monoclinic Mg<sub>3</sub>CuS<sub>2</sub>Te<sub>2</sub> (space group C2, No. 5) was studied in PBEsol, where its mean Cu–neighbor distance (2 nearest neighbors) equals 2.270 Å and its mean Mg–neighbor distance (2 nearest neighbors) equals 2.435 Å.